Calculated properties

| Formula | Symmetry | Functional | Result |
|---|---|---|---|
| CaMg2As2 | P-3m1 | MACE-MPA-0 (machine-learned potential) | cell volume V 118.8 Å³; number of formula units Z 1 |
| CaMg2Ru | Cmcm | DFT (r2SCAN) | cell volume V (16 atoms) 353.2 Å³ |
| TlBiF6 | R-3 | DFT (r2SCAN) | cell volume V (hexagonal axes, 24 atoms) 397.2 Å³ |
| TiNbMo2 | C2/m | DFT-PBE | cell volume V 131.1 Å³; number of formula units Z 2 |
| SmPd2Ge2 | I4/mmm | DFT (r2SCAN) | cell volume V 185.6 Å³; number of formula units Z 2 |
| InGaO3 | R32 | DFT-PBE | cell volume V (hexagonal axes, 30 atoms) 349.4 Å³ |
| Sr15LaTa7TcO24N8 | P1 | r2SCANh | cell volume V (Z = 1) 818.2 Å³ |
| CaSb2F12 | C2 | r2SCAN+rVV10 | cell volume V 421.2 Å³; number of atoms in the cell 30; volume per atom 14.04 Å³ |
| Ti4Co3IrRh4 | P2/c | MACE-MPA-0 (machine-learned potential) | cell volume V (Z = 2) 329.7 Å³ |
| CaPbFeAlO5 | P212121 | r2SCAN+U | cell volume V 461.2 Å³; number of formula units Z 4 |
| K5NaH6 | C2/m | DFT (r2SCAN) | cell volume V (24 atoms) 506.6 Å³ |
| CdZn3S2Te2 | Cmm2 | DFT-PBEsol | cell volume V 395.8 Å³; number of formula units Z 2 |
| NaCl | - | DFT-PBEsol | cell volume V (Z = 4) 175.9 Å³ |
| Rb2SrHfO4 | I-4 | DFT (r2SCAN) | cell volume V (16 atoms) 352.8 Å³ |
| Fe3Br2Cl4 | P31m | r2SCAN+rVV10 | cell volume V (9 atoms) 194.8 Å³; volume per atom 21.64 Å³ |
| HfTa2N | P4/nmm | DFT-PBEsol | cell volume V (Z = 2) 118.6 Å³; volume per atom 14.82 Å³ |